{"compound": "Tb2SbN", "space_group": "P4/nmm, #129", "method": "r²SCAN+rVV10", "volume of the unit cell [Å³]": 181.2, "number of atoms in the cell": 8}
{"compound": "LiAu2F8", "space_group": "C2/m, #12", "method": "r²SCAN+rVV10", "cell volume V [Å³]": 277.2, "number of atoms in the cell": 22}
{"compound": "Ti3Au2ZnAl6", "space_group": "P4/mmm", "method": "r²SCAN+rVV10", "unit-cell volume [Å³]": 185.0, "number of formula units Z": 1}
{"compound": "LaAgSeTe", "space_group": "R-3m, #166", "method": "MACE-MPA-0+D3(BJ) (machine-learned potential)", "volume of the unit cell (hexagonal axes, 24 atoms) [Å³]": 685.3, "volume per atom [Å³]": 28.55}
{"compound": "potassium sulfhydrate (KSH)", "space_group": "P21/m, #11", "method": "r²SCAN", "cell volume V (6 atoms) [Å³]": 138.9, "volume per atom [Å³]": 23.15}
{"compound": "titanium orthosilicate (TiSiO4)", "space_group": "P63mc, #186", "method": "SevenNet-l3i5 (machine-learned potential)", "unit-cell volume [Å³]": 251.9, "number of atoms in the cell": 12}
{"compound": "ZnHgS2", "space_group": "P-4m2, #115", "method": "SCAN+rVV10", "conventional cell volume (4 atoms) [Å³]": 88.36}
{"compound": "CaCu2O4", "space_group": "I41/a, #88", "method": "r²SCAN+D3(BJ)", "volume of the unit cell [Å³]": 301.4, "number of atoms in the cell": 28}
{"compound": "ScMnCoNi3", "space_group": "R3m, #160", "method": "r²SCAN", "cell volume (hexagonal axes, 18 atoms) [Å³]": 231.5}
{"compound": "half-Heusler TiPtGe", "space_group": "F-43m", "method": "AM05", "volume of the unit cell [Å³]": 208.3, "number of atoms in the cell": 12}
{"compound": "PrMoN2", "space_group": "Pnma", "method": "r²SCAN", "volume of the conventional unit cell [Å³]": 216.5, "number of atoms in the cell": 16}
{"compound": "Ce2ZrSe6", "space_group": "P-3m1, #164", "method": "GGA-PBEsol", "volume of the unit cell [Å³]": 223.5, "number of atoms in the cell": 9}